We ran DFT (r2SCAN) on thallium strontium vanadium oxide (TlSrVO4) [P212121, No. 19] and found that its maximum thickness-shear electromechanical coupling coefficient k² is 0.3 %, its largest effective transverse piezoelectric coefficient of a clamped film is 0.18 C/m² and its maximum energy harvesting figure of merit is 0.2 GPa. When cadmium platinum oxide (CdPt3O6) [Cmmm, No. 65] is calculated with DFT (r2SCAN), the mean net atomic charge of Cd from Bader analysis is 1.34 e, the mean net atomic charge of Pt from Bader analysis is 1.40 e and the mean net atomic charge of O from Bader analysis is -0.93 e. We ran DFT-PBEsol on PtAg7 [Fm-3m] and found that its electronic density of states near the Fermi level (within about 0.2 eV) is 0.233 states/eV per atom. We ran r2SCAN+rVV10 with HSE06 band edges on Ga vacancy in AgGaP2Se6 [P-31c] (in the growth that favours it most) (remark: further charges may be stable) and found that its formation energy (EF = Eg/2) is 0.85 eV.